formula	symmetry	functional	result
BaCa3	No. 225	DFT-PBE	unit cell volume 713.0 Å³; number of formula units Z 4
ordered Ba0.5Sr0.5IrRh2In4	No. 10	DFT-r2SCAN	unit-cell volume (16 atoms) 354.0 Å³; volume per atom 22.13 Å³
EuGd3S4	No. 47	DFT-r2SCAN	volume of the unit cell 179.8 Å³; number of atoms in the cell 8
Ga3Al2N2As3	Cm	DFT-PBEsol	volume of the unit cell 343.4 Å³; number of atoms in the cell 20
ScSeS	P-1	DFT-r2SCAN	volume of the unit cell 128.8 Å³; number of atoms in the cell 6; volume per atom 21.47 Å³
CCrN4Zr4	No. 107	DFT-PBEsol	unit cell volume 231.0 Å³; number of atoms in the cell 20; volume per atom 11.55 Å³
Al2Au2Sr	No. 129	DFT-PBEsol	cell volume (10 atoms) 208.1 Å³
Al12Mo	No. 204	DFT-r2SCAN	volume of the conventional unit cell (Z = 2) 428.0 Å³; volume per atom 16.46 Å³
AlCoY2	No. 194	DFT-r2SCAN	conventional cell volume 189.4 Å³; number of atoms in the cell 8
ordered Hf0.5Ti0.5O2	No. 115	DFT-HSE06	cell volume 62.40 Å³; number of atoms in the cell 6
CK3O8V	No. 8	DFT-r2SCAN	unit cell volume 384.5 Å³; number of atoms in the cell 26; volume per atom 14.79 Å³
C3Ge5	No. 6	PET-MAD-S 1.6 (machine-learned potential)	cell volume 114.1 Å³; number of formula units Z 1
zinc blende CdTe	-	WC	conventional cell volume (Z = 4) 275.5 Å³
LiGeP	P3m1	MS2	volume of the conventional unit cell (3 atoms) 56.64 Å³
AsB3Se2	No. 160	r2SCAN+rVV10	cell volume V (hexagonal axes, Z = 3) 277.6 Å³
Er	P63/mmc	MS2	unit cell volume (2 atoms) 58.80 Å³
CsCu2Na2P2Rb	No. 6	WC	cell volume 209.9 Å³; number of formula units Z 1
SnGe6Se2S3Te2	Imm2	PET-OMat-S (machine-learned potential)	cell volume V 699.1 Å³; number of formula units Z 2
CdCsLiSe2	No. 5	PET-MAD-S 1.6 (machine-learned potential)	cell volume (10 atoms) 287.7 Å³
AgBC4N4	P-43m	DFT-HSE06	cell volume V (10 atoms) 193.7 Å³; volume per atom 19.37 Å³
GeInRh2Y	No. 129	DFT-PBEsol	unit cell volume 185.2 Å³; number of formula units Z 2
orthorhombic CaHfO3	Pnma	MACE-MPA-0 (machine-learned potential)	unit cell volume 258.5 Å³; number of formula units Z 4
GdO6Sc3	No. 73	DFT-r2SCAN	volume of the unit cell 1026 Å³; number of atoms in the cell 80; volume per atom 12.83 Å³
HfTa2Ge2	P4/mbm	PET-OMat-S (machine-learned potential)	unit cell volume (10 atoms) 173.9 Å³